Calculated properties

- KLiO in P4/nmm: r²SCAN magnetic moment per formula unit 0.00 μB
- orthorhombic Ba$_{4}$HgI$_{5}$ in Immm, #71: r²SCAN+rVV10 magnetic moment per formula unit 0.00 μB
- Ge$_{6}$Mn$_{3}$V$_{3}$Y in P6mm: GGA-PBEsol (remark: another spin order may be lower) magnetic moment per formula unit 5.78 μB
- hexagonal LaAgSi in P$\bar{6}$m2, #187: r²SCAN magnetic moment per formula unit 0.00 μB
- monoclinic LiBi$_{2}$AuSe$_{4}$ in C2/c, #15: r²SCAN+rVV10 magnetic moment per formula unit 0.00 μB
- monoclinic Fe$_{2}$WMoO$_{8}$ in P2, #3: GGA-PBE (remark: another spin order may be lower) magnetic moment per formula unit 8.00 μB
- NdSBr in P21/c: r²SCAN (remark: 4f moments left out) magnetic moment per formula unit 0.00 μB
- cubic Cs$_{2}$Pb$_{2}$Te$_{3}$ in I2$_{1}$3, #199: r²SCAN+rVV10 magnetic moment per formula unit 0.00 μB
- monoclinic BaW$_{6}$Br$_{3}$Cl$_{11}$ in P2$_{1}$, #4: r²SCAN magnetic moment per formula unit 0.00 μB
- GeS$_{5}$Sr$_{2}$Zn in C2/c: r²SCAN magnetic moment per formula unit 0.00 μB
- hexagonal NpHS in P$\bar{6}$m2, #187: r²SCAN magnetic moment per formula unit 0.00 μB
- trirutile Li$_{2}$CrF$_{6}$ in P4$_{2}$/mnm, #136: GGA-PBE magnetic moment per formula unit 2.00 μB
- tetragonal MoCo$_{4}$Al$_{3}$ in P4/mmm, #123: HSE (remark: another spin order may be lower) magnetic moment per formula unit 3.65 μB
- CaLuY3Si3O13 in P63: r²SCAN magnetic moment per formula unit 0.00 μB
- Ca5BC4Cl3 in Cmcm: r²SCAN+rVV10 magnetic moment per formula unit 0.00 μB
- Ti4TaC2N3 in R-3m: r²SCAN magnetic moment per formula unit 0.00 μB
- Bi2Ru2O7 in Fd-3m: SCAN magnetic moment per formula unit 0.00 μB
- NpIrSn in P-62m: HSE (remark: another spin order may be lower) magnetic moment per formula unit 3.17 μB
- LiCrAl6 in P4/mmm: r²SCAN magnetic moment per formula unit 0.00 μB
- Co$_{2}$NaTe$_{2}$ in I4/mmm: r²SCAN (remark: the magnetic order is undecided) magnetic moment per formula unit 0.00 μB
- vulcanite copper monotelluride in Pmmn, #59: r²SCAN+rVV10 magnetic moment per formula unit 0.00 μB
- rhombohedral Rh$_{2}$Ru$_{2}$Te$_{3}$I$_{2}$ in R3m, #160: r²SCAN+rVV10 magnetic moment per formula unit 0.00 μB
- tetragonal Li$_{2}$InSn$_{2}$ in I4/mmm, #139: r²SCAN magnetic moment per formula unit 0.00 μB
- tetragonal Y$_{2}$Mn$_{3}$FeSi$_{4}$ in P$\bar{4}$m2, #115: r²SCAN magnetic moment per formula unit 8.87 μB